Sr2Zn4AlGe3 (P-4m2) by DFT-r2SCAN → small-sphere absorption in water over the 400–700 nm range 10 μm²/μm³, small-sphere absorption in water over the 700–1350 nm range 7.4 μm²/μm³
cubic HfTiRh2 (#225) by DFT-r2SCAN → small-sphere absorption in water over the 400–700 nm range 15 μm²/μm³, small-sphere absorption in water over the 700–1350 nm range 8.3 μm²/μm³
tetragonal HfNbSi2As2 (#99) by DFT-r2SCAN → small-sphere absorption in water over the 400–700 nm range 7.4 μm²/μm³, small-sphere absorption in water over the 700–1350 nm range 5.3 μm²/μm³
YSc2PdO (P4/mmm) by DFT-r2SCAN → small-sphere absorption in water over the 400–700 nm range 21 μm²/μm³, small-sphere absorption in water over the 700–1350 nm range 8.4 μm²/μm³
YHf2Ga2 (P4/mbm) by DFT-r2SCAN → small-sphere absorption in water over the 400–700 nm range 19 μm²/μm³, small-sphere absorption in water over the 700–1350 nm range 7.0 μm²/μm³
cubic Y2Bi2O7 (#227) by DFT-r2SCAN → small-sphere absorption in water over the 400–700 nm range 4.6 μm²/μm³, small-sphere absorption in water over the 700–1350 nm range 0.28 μm²/μm³
tetragonal Ti3NbZn2 (#123) by DFT-r2SCAN → small-sphere absorption in water over the 400–700 nm range 15 μm²/μm³, small-sphere absorption in water over the 700–1350 nm range 4.8 μm²/μm³
tetragonal YbIrGe3 (#107) by DFT-r2SCAN → small-sphere absorption in water over the 400–700 nm range 15 μm²/μm³, small-sphere absorption in water over the 700–1350 nm range 4.8 μm²/μm³
tetragonal Y2Ni3P4 (#115) by DFT-r2SCAN → small-sphere absorption in water over the 400–700 nm range 15 μm²/μm³, small-sphere absorption in water over the 700–1350 nm range 7.0 μm²/μm³
hexagonal Mg3Ir2PtIn3 (#189) by DFT-r2SCAN → small-sphere absorption in water over the 400–700 nm range 21 μm²/μm³, small-sphere absorption in water over the 700–1350 nm range 5.5 μm²/μm³
cubic TiCo4Zn (#216) by DFT-r2SCAN → small-sphere absorption in water over the 400–700 nm range 13 μm²/μm³, small-sphere absorption in water over the 700–1350 nm range 3.8 μm²/μm³
rhombohedral CaSc3Al8 (#160) by DFT-r2SCAN → small-sphere absorption in water over the 400–700 nm range 14 μm²/μm³, small-sphere absorption in water over the 700–1350 nm range 4.8 μm²/μm³
orthorhombic MgPd2Si (#63) by DFT-r2SCAN → small-sphere absorption in water over the 400–700 nm range 21 μm²/μm³, small-sphere absorption in water over the 700–1350 nm range 5.6 μm²/μm³
SrMnRuGe2 (I-4m2) by DFT-r2SCAN → small-sphere absorption in water over the 400–700 nm range 15 μm²/μm³, small-sphere absorption in water over the 700–1350 nm range 6.1 μm²/μm³
cubic Lu6Zn23 (#225) by DFT-r2SCAN → small-sphere absorption in water over the 400–700 nm range 12 μm²/μm³, small-sphere absorption in water over the 700–1350 nm range 3.4 μm²/μm³
ErWC2 (Pnma) by DFT-r2SCAN → small-sphere absorption in water over the 400–700 nm range 13 μm²/μm³, small-sphere absorption in water over the 700–1350 nm range 7.0 μm²/μm³